We ran TPSS on epsilon-TiH₂ and found that its DOS near EF (about ±0.2 eV) is 0.375 states/eV per atom and its mean Fermi velocity ⟨vF⟩ is 2.492 10⁵ m/s. When tetragonal BiScInN₃ (I4mm, No. 107) (using the YScInN₃ cell parameters) is calculated with PW91, the DOS near EF (about ±0.2 eV) is 0.085 states/eV per atom.